Within SevenNet-0 (machine-learned potential), KHBr2 [I4/mcm] is found to have a conventional cell volume of 484.8 Å³, a number of atoms in the cell of 16 and a volume per atom of 30.30 Å³. Within PET-OMat-S (machine-learned potential), CaMgZn2Al [I-4m2] is found to have a conventional cell volume of 209.9 Å³ and a number of formula units Z of 2. Within r2SCANh, ThZr7O8Se8 [R3] is found to have a conventional cell volume (hexagonal axes) of 1231 Å³ and a number of atoms in the cell of 72. KSnFBr2 [P21/m] was studied in HSE06+D3, where its conventional cell volume equals 282.4 Å³ and its number of formula units Z equals 2. Sc3GaN [Pm-3m] was studied in r2SCAN, where its conventional cell volume equals 83.39 Å³ and its number of atoms in the cell equals 5. Lu8AsPS4 [Amm2] was studied in PBEsol, where its conventional cell volume equals 574.5 Å³ and its number of atoms in the cell equals 28. ordered Ba0.25Sr0.5Ca0.25Se [P2/m] was studied in r2SCAN+D3(BJ)-ATM, where its conventional cell volume (8 atoms) equals 246.2 Å³ and its volume per atom equals 30.78 Å³. Sb2Te5 [C2/m] was studied in r2SCAN+D3(BJ), where its conventional cell volume equals 546.7 Å³ and its number of formula units Z equals 2. Within PBEsol, KAlO2 [P63/mmc] is found to have a conventional cell volume (8 atoms) of 89.17 Å³ and a volume per atom of 11.15 Å³. Ge2SeS [Pmc21] was studied in rev-vdW-DF2, where its conventional cell volume equals 178.3 Å³ and its number of formula units Z equals 2. NbMo2 [P-3m1] was studied in PBEsol, where its conventional cell volume (6 atoms) equals 95.62 Å³ and its volume per atom equals 15.94 Å³. Within SevenNet-0 (machine-learned potential), Ce2BiO2 [I4/mmm] is found to have a conventional cell volume of 212.7 Å³, a number of atoms in the cell of 10 and a volume per atom of 21.27 Å³. Within r2SCAN+rVV10, K6PbBr8 [R-3] is found to have a conventional cell volume (hexagonal axes) of 1557 Å³ and a number of formula units Z of 3. Within r2SCAN, BaAg2SnS4 [I222] is found to have a conventional cell volume of 406.2 Å³, a number of formula units Z of 2 and a volume per atom of 25.39 Å³. Within r2SCAN, Cs2HfF6 [P63mc] is found to have a conventional cell volume (18 atoms) of 368.8 Å³. AgInGeTe2S2 [C2] was studied in PET-OMat-S (machine-learned potential), where its conventional cell volume (14 atoms) equals 421.9 Å³.